Simulation summary

[r2SCAN+rVV10] Mo3Ga(100)/BaHCl(001) interface (remark: this method failed a lab check: work of separation): W_sep = 0.64 J/m2
[r2SCAN+rVV10] I4/mmm TiAl3(001) on P6/mmm TiB2(10-12): W_sep = 4.01 J/m2, shortest interatomic distance across the interface = 2.16 Å, V_CPD = -0.81 eV
[r2SCAN+rVV10] AlN(10-10)/Lu2WO6(101) interface, lattice match 3: W_sep = 2.48 J/m2, shortest interatomic distance across the interface = 1.79 Å, interface dipole (ID) = -0.183 eV
[r2SCAN+rVV10] BAs(110)/Ca3PN(110) interface: W_sep = 0.849 J/m2, shortest interatomic distance across the interface = 3.02 Å
[r2SCAN+rVV10] P-1 Ca2V2O7(001) on Pm-3m KMgF3(110): W_sep = 0.90 J/m2, shortest interatomic distance across the interface = 2.10 Å, interface dipole (ID) = -0.72 eV
[r2SCAN+rVV10] Hf(0001)/calcite-structured CaCO3(10−14) interface (remark: this method failed its lab check): W_sep = 0.91 J/m2, work of adhesion (capped at twice the metal surface energy) = 0.91 J/m2, angle of contact = 125 °
[r2SCAN+rVV10] Xe(110)/RuAl2(111) interface: W_sep = 0.108 J/m2, shortest interatomic distance across the interface = 4.10 Å, interface dipole (ID) = -0.147 eV
[r2SCAN+rVV10] IrO2(110)/BaZrO3(100) interface (remark: this method failed a lab check: work of separation): W_sep = 2.05 J/m2
[r2SCAN+rVV10] FeF2(001)/SrSe(100) interface: W_sep = 1.56 J/m2, shortest interatomic distance across the interface = 2.45 Å, interface dipole (ID) = 0.589 eV
[r2SCAN+rVV10] AlB2(0001)/YF3(010) interface (remark: this method failed a lab check: work of separation): W_sep = 0.28 J/m2
[r2SCAN+rVV10] Ti2AlC(0001)/Nb3Te(110) interface: W_sep = 3.90 J/m2, shortest interatomic distance across the interface = 2.56 Å, V_CPD = 0.69 eV
[r2SCAN+rVV10] TlI(001)/GaAs(110) interface: W_sep = 0.441 J/m2, shortest interatomic distance across the interface = 2.74 Å, interface dipole (ID) = -0.806 eV
[r2SCAN+rVV10] Pm(0001)/Pb(111) interface: W_sep = 1.87 J/m2, shortest interatomic distance across the interface = 3.17 Å, V_CPD = -0.30 eV
[r2SCAN+rVV10] Ir(111)/BaMg2Sb2(10-11) interface, lattice match 2 (remark: this method failed a lab check: work of separation): W_sep = 1.83 J/m2
[r2SCAN+rVV10] ZnGeAs2(100)/SrTiO3(110) interface, lattice match 3: W_sep = 0.719 J/m2, shortest interatomic distance across the interface = 1.84 Å, interface dipole (ID) = 0.709 eV
[r2SCAN+rVV10] P6/mmm NbB2(10-11) on I-42d CuGaTe2(110) (remark: this method failed a lab check: work of separation): W_sep = 1.12 J/m2
[r2SCAN+rVV10] NdN(100)/hexagonal MoTe2(0001) interface: W_sep = 0.536 J/m2, shortest interatomic distance across the interface = 3.38 Å, interface dipole (ID) = -0.877 eV
[r2SCAN+rVV10] Ag3Sn(001)/TiAl3(101) interface: W_sep = 2.37 J/m2, shortest interatomic distance across the interface = 2.64 Å, V_CPD = 0.03 eV
[r2SCAN+rVV10] Pm-3m HoHg(110) on F-43m InSb(110) (remark: this method failed a lab check: work of separation): W_sep = 1.54 J/m2
[r2SCAN+rVV10] Fm-3m SnTe(100) on P21/c TaON(11-1): W_sep = 0.670 J/m2, shortest interatomic distance across the interface = 2.15 Å, interface dipole (ID) = -0.454 eV
[r2SCAN+rVV10] K(110) on Ta-ended TaN(10−12) (tungsten carbide structure): W_sep = 1.11 J/m2, work of adhesion (capped at twice the metal surface energy) = 0.265 J/m2, angle of contact = 0 °, interlayer distance at the interface = 2.60 Å
[r2SCAN+rVV10] NaF(100)/RbPrSe2(10-14) interface, lattice match 2: W_sep = 0.380 J/m2, shortest interatomic distance across the interface = 2.52 Å, interface dipole (ID) = -1.27 eV
[r2SCAN+rVV10] Pb(111)/Ti-ended Mn5Si3-structured Ti5Si3(0001) interface: W_sep = 1.92 J/m2, work of adhesion (capped at twice the metal surface energy) = 0.93 J/m2, angle of contact = 0 °, interlayer distance at the interface = 1.55 Å
[r2SCAN+rVV10] ScAl3N4(010) [wurtzite (11-20)]/CuBSe2(101) interface: W_sep = 1.30 J/m2, shortest interatomic distance across the interface = 1.89 Å, interface dipole (ID) = -1.06 eV